Computed values

[r²SCAN+rVV10 shifted to the HSE06 gap] C20H34N4O18U2 [P-1]: index of refraction at 41° to the b-axis for a wavelength of 589 nm = 1.66, n(589 nm) at 41° from the a axis = 1.68, principal refractive index at 589 nm (axis inclined 47° to c) = 1.69
[CAM-B3LYP] rock-salt IK, on the r2SCAN+rVV10 structure: calculated minimum vertical gap between the valence and conduction bands = 7.73 eV; vs experimental value: band gap = 6.0 eV (rocksalt)